First-principles data

Q: What does r²SCAN give for AlAuMg (space group F4̄3m, no. 216)?
A: The net moment is 0.00 μB/formula unit.

Q: What does AM05 give for HfMn (space group Pm-3m)?
A: The net moment is 0.69 μB/formula unit.

Q: What does r²SCAN give for La3Pt2Si3 (space group Cmcm)?
A: The net moment is 0.00 μB/formula unit.

Q: What does r2SCAN+rVV10 give for CaBaSi (space group P4/nmm, no. 129)?
A: The net moment is 0.00 μB/formula unit.

Q: What does r²SCAN give for Mo₂VCa₂Rb₂CsO₁₂ (space group C2/c, no. 15)?
A: The net moment is 0.00 μB/formula unit.

Task: estimate the r²SCAN result for Tb2Co2Al (space group Immm) (remark: doubtful; other calculations of this phase find no net moment).
Answer: net moment 11.36 μB/formula unit

Q: What does r2SCAN+rVV10 give for K3Sc2VSe6 (space group C2/m)?
A: The net moment is 0.00 μB/formula unit.

Q: What does HSE give for MnGe₂ (space group I4/mcm, no. 140) (remark: other calculations of this phase find no net moment)?
A: The net moment is 2.44 μB/formula unit.

Q: What does r²SCAN give for Mg4Ru3B5 (space group C2)?
A: The net moment is 0.00 μB/formula unit.

Task: estimate the r²SCAN result for ZnCo₅Zr₂B₂ (space group P4/mbm, no. 127).
Answer: net moment 0.00 μB/formula unit

Task: estimate the rev-vdW-DF2 result for L12 Ni₃Fe.
Answer: net moment 4.72 μB/formula unit

Task: estimate the LDA result for CrPdOSe (space group Cm).
Answer: net moment 0.00 μB/formula unit